Calculated properties

Within r2SCAN, Sr₂Au₆Ga intermetallic (Fm3̄m) is found to have a Drude plasma frequency of 5.92 eV, a √⟨v_F²⟩ of 10.4 ×10⁵ m/s and a ρ_0λ product of 15.2 ×10⁻¹⁶ Ω m².
Ca₂La intermetallic (Cmcm) was studied in r2SCAN, where its Drude plasma frequency equals 2.10 eV, its √⟨v_F²⟩ equals 3.02 ×10⁵ m/s, its ρ_0λ product equals 36.0 ×10⁻¹⁶ Ω m², its ω_p,min equals 1.46 eV, its maximum plasma energy ħω_p equals 2.55 eV and its best-axis ρλ equals 25.2 ×10⁻¹⁶ Ω m².